{"formula": "MgTi4S8", "sg": "R-3m", "xc": "HSE", "calculated bandgap energy [eV]": 0.00}